Calculated properties

Formula & Space group & System & Theory & Remark & Result \\
\hline
Fe2 Mn1 V1 & F-43m, no. 216 & - & r2SCAN & - & magnetic moment per atom 1.34 μB per atom \\
Bi2 Cu1 O6 Sb1 & P2$_{1}$/c, no. 14 & - & r2SCAN & - & Fröhlich α (electrons) 3.06; e⁻ polaron binding energy 123 meV; conduction-band polaron mass 1.8 m₀; average energy of the polar longitudinal-optic modes 38 meV \\
K4ZnO3 & Cc & (010) surface & r2SCAN & - & E$_{surf}$ 0.45 J/m2 \\
Fe2 O12 P3 Sn1 & R-3c, no. 167 & - & r²SCAN+U & Force constants that were fitted to randomly displaced supercells do give a clearly imaginary mode, which these waves may have missed; without LO-TO splitting & highest phonon wavenumber at q = 0 (without LO–TO splitting) 1208 cm^-1 \\
ordered MgBr$_{0.5}$Cl$_{1.5}$ & R-3m, no. 166 & oxygen substituting for chlorine, in the growth limit that most favours this defect & r²SCAN+rVV10 with HSE06 band edges & - & ΔE$_{f}$(q = +1) with the Fermi energy at the VBM 1.50 eV; ΔE$_{f}$(q = 0) with the Fermi energy at the VBM 2.76 eV; ΔE$_{f}$(q = -1) with the Fermi energy at the VBM 4.77 eV \\
ordered Sn$_{0.25}$Ge$_{0.75}$ & R-3m, no. 166 & - & HSE06 & - & calculated E$_{g}$ 0.00 eV \\
Ge1 Ir3 & I4/mcm, no. 140 & - & r2SCAN & - & formation energy -0.10 eV/atom \\
Ba1 Ni2 S4 & P2$_{1}$/m, no. 11 & T = 300 K & r2SCAN & - & v$_{median}$ of heat carriers along the axis of largest κ 1.6 km s⁻¹; median heat-carrier lifetime in the most thermally conductive direction 12 ps \\
Fe1 Sb2 Sc3 Ti3 & P-62m, no. 189 & - & PBEsol & - & formation energy -0.56 eV/atom \\
ordered GeSe$_{0.875}$S$_{0.125}$ & P-1, no. 2 & fluorine substituting for selenium, lattice site 2i, frac. coords [0.03, 0.52, 0.15] & r²SCAN+rVV10 with HSE06 band edges & - & transition level (+/−) above E$_{v}$ 0.80 eV; transition level (+/−) below E$_{c}$ 0.61 eV \\
Ba4 F17 La3 & P1, no. 1 & magnesium substituting for lanthanum, Wyckoff site 1a, x = 0.34, y = 0.21, z = 0.91 & HSE06 & - & donor level (+/0) above E$_{v}$ 0.13 eV; donor ionization energy (+/0) 8.15 eV; acceptor ionization energy (0/−) 0.93 eV; acceptor level (0/−) below E$_{c}$ 7.34 eV \\
(C$_{2}$H$_{5}$N$_{4}$)(NO$_{3}$) & Cc, no. 9 & - & r²SCAN+rVV10 shifted to the HSE06 gap & - & RI (long-wavelength limit) 1.65; high-frequency dielectric constant 2.73; optical constant n at 589 nm 1.67; birefringence in the long-wavelength limit 0.185; Δn(589 nm) 0.195; reciprocal dispersive power 44 \\
K2LiAlP2 & Ibam & Co on Li's site & r²SCAN with HSE06 band edges & further charges may be stable & unpaired-spin count for q = +1 3; unpaired-spin count for q = 0 2; unpaired-spin count for q = -1 1 \\
Hf2 Sb1 & I4/mmm, no. 139 & - & r2SCAN & - & ρ$_{calc}$ 12.13 g/cm^3; signed distance to the hull of all other phases (positive above) 24 meV/atom; cohesive energy 5.63 eV/atom; N(E$_{F}$) 0.59 per eV per atom \\
zinc-blende gallium mononitride & - & antisite gallium on the nitrogen sublattice & r²SCAN with HSE06 band edges & further charges may be stable & unpaired-spin count for q = +4 0.00; unpaired-spin count for q = +1 1; unpaired-spin count for q = -1 1 \\
inverse spinel dizinc stannate & Imma, no. 74 & dysprosium substituting for zinc, 4e position (0, 0.25, 0.64), grown under conditions most conducive to this defect & r²SCAN with HSE06 band edges & further charges may be stable & ΔE$_{f}$(q = +1) with the Fermi energy at the VBM -1.35 eV; ΔE$_{f}$(q = 0) with the Fermi energy at the VBM 1.44 eV \\